## Ca2FeTa2O8 [C2/c]
r²SCAN+U results
net magnetic moment: 0.31 μB per atom

## Cr₈Sc₇MgTe₈O₄₈ [P-1]
r²SCAN+U results
bulk modulus: 172 GPa

## RuLaCa₂O₆ [Pc]
r2SCAN results
electron mass (at 4° from a): 6.5 m_e
electron mass (along b): 6.9 m_e
electron mass (at 4° from the normal to the ab plane): 20 m_e

## wurtzite LiBr [P6₃mc], at 4.5 GPa
LDA results
mean electron effective mass: 0.38 electron masses

## Al₂Cd₂Se₃Te₂ [P-3m1]
PBEsol+D3 results
computed band gap: 1.00 eV

## Zr₃Hf₂N₄ [P-3m1]
r2SCAN results
permittivity at 633 nm (ε1): -7.5
permittivity at 633 nm (ε2): 9.2

## Be2PH [Pm]
r²SCAN+rVV10 results
formation energy: -0.23 eV per atom

## Ag₂Sr₂TeSF₂ [P4mm]
r2SCAN results
field gradient Vzz (Ag): 1.70 ×10²¹ V/m²
field gradient's asymmetry (Ag): 0.61
field gradient Vzz (Te): 22.6 ×10²¹ V/m²
field gradient's asymmetry (Te): 0.00
field gradient Vzz (S): 1.38 ×10²¹ V/m²
field gradient's asymmetry (S): 0.00